Task: estimate the PBEsol+DMFT at 600 K with U = 7.4 eV result for Li4CoTiO6 (C2/m, no. 12) (u: 7.4, double counting: following, kelvin: 600).
Answer: share of the density of states projected onto magnetic ions at the poorer gap edge in dynamical mean-field theory (0 if there is no gap or a wide band sets it) 0.0 %

Task: estimate the PBEsol+DMFT at 600 K result for LuCrO3 (Pnma) (double counting: following, kelvin: 600).
Answer: share of the density of states projected onto magnetic ions at the poorer gap edge in dynamical mean-field theory (0 if there is no gap or a wide band sets it) 78 % and mean long-time local moment on chromium in dynamical mean-field theory 2.9 μ_B